r²SCAN shifted to the HSE06 gap run on YSc3O6 (space group P2_1/m, no. 11) finished: onset of direct absorption at 1 per μm = 5.03 eV, calculated onset above band gap = 0.76 eV, onset of direct absorption at 10 per μm = 5.84 eV, direct absorption at 589 nm = 0.00 per μm, efficiency of an ideal solar cell 0.5 μm thick by direct absorption = 0.0 %
r²SCAN shifted to the HSE06 gap run on LiCmF4 (space group I4_1/a, no. 88) finished: onset of direct absorption at 1 per μm = 7.56 eV, calculated onset above band gap = 0.05 eV, onset of direct absorption at 10 per μm = 7.81 eV, direct absorption at 589 nm = 0.00 per μm, efficiency of an ideal solar cell 0.5 μm thick by direct absorption = 0.0 %
r²SCAN+rVV10 shifted to the HSE06 gap run on C2H6N2O (space group P2_1/c, no. 14) finished: onset of direct absorption at 1 per μm = 6.97 eV, calculated onset above band gap = 0.32 eV, onset of direct absorption at 10 per μm = 7.08 eV, direct absorption at 589 nm = 0.00 per μm, efficiency of an ideal solar cell 0.5 μm thick by direct absorption = 0.0 %
r²SCAN shifted to the HSE06 gap run on AgCuInF6 (space group C2/c, no. 15) finished: onset of direct absorption at 1 per μm = 3.45 eV, calculated onset above band gap = 0.09 eV, onset of direct absorption at 10 per μm = 3.49 eV, direct absorption at 589 nm = 0.00 per μm, efficiency of an ideal solar cell 0.5 μm thick by direct absorption = 1.1 %
r²SCAN+rVV10 shifted to the HSE06 gap run on C8H20Br2CoO6 (space group P-1) finished: onset of direct absorption at 1 per μm = 5.75 eV, calculated onset above band gap = 1.13 eV, onset of direct absorption at 10 per μm = 7.48 eV, direct absorption at 589 nm = 0.00 per μm, efficiency of an ideal solar cell 0.5 μm thick by direct absorption = 0.0 %
r²SCAN shifted to the HSE06 gap run on Li5NbO5 (space group C2/c, no. 15) finished: onset of direct absorption at 1 per μm = 5.76 eV, calculated onset above band gap = 0.22 eV, onset of direct absorption at 10 per μm = 6.06 eV, direct absorption at 589 nm = 0.00 per μm, efficiency of an ideal solar cell 0.5 μm thick by direct absorption = 0.0 %
r²SCAN+rVV10 shifted to the HSE06 gap run on ordered Cs0.25Rb0.5K0.25Br (space group P2/m, no. 10) finished: onset of direct absorption at 1 per μm = 5.50 eV, calculated onset above band gap = 0.03 eV, onset of direct absorption at 10 per μm = 6.33 eV, direct absorption at 589 nm = 0.00 per μm, efficiency of an ideal solar cell 0.5 μm thick by direct absorption = 0.0 %
r²SCAN+rVV10 shifted to the HSE06 gap run on Rb2MnSe2 (space group Ibam, no. 72) finished: onset of direct absorption at 1 per μm = 3.33 eV, calculated onset above band gap = 0.20 eV, onset of direct absorption at 10 per μm = 3.80 eV, direct absorption at 589 nm = 0.00 per μm, efficiency of an ideal solar cell 0.5 μm thick by direct absorption = 1.9 %
r²SCAN shifted to the HSE06 gap run on Hf2ON2 (space group P1, no. 1) finished: onset of direct absorption at 1 per μm = 3.71 eV, calculated onset above band gap = 0.55 eV, onset of direct absorption at 10 per μm = 4.24 eV, direct absorption at 589 nm = 0.00 per μm, efficiency of an ideal solar cell 0.5 μm thick by direct absorption = 1.0 %
r²SCAN shifted to the HSE06 gap run on RbLi2PbF5 (space group P4/mmm, no. 123) finished: onset of direct absorption at 1 per μm = 5.99 eV, calculated onset above band gap = 0.01 eV, onset of direct absorption at 10 per μm = 6.01 eV, direct absorption at 589 nm = 0.00 per μm, efficiency of an ideal solar cell 0.5 μm thick by direct absorption = 0.0 %
r²SCAN+U+rVV10 shifted to the HSE06 gap run on Ni(N2H5)2(SO4)2 (space group P-1, no. 2) finished: onset of direct absorption at 1 per μm = 5.84 eV, calculated onset above band gap = 0.30 eV, onset of direct absorption at 10 per μm = 6.41 eV, direct absorption at 589 nm = 0.00 per μm, efficiency of an ideal solar cell 0.5 μm thick by direct absorption = 0.0 %
r²SCAN+rVV10 shifted to the HSE06 gap run on C2H9GaN2 (space group Cc, no. 9) finished: onset of direct absorption at 1 per μm = 5.69 eV, calculated onset above band gap = 0.40 eV, onset of direct absorption at 10 per μm = 6.74 eV, direct absorption at 589 nm = 0.00 per μm, efficiency of an ideal solar cell 0.5 μm thick by direct absorption = 0.0 %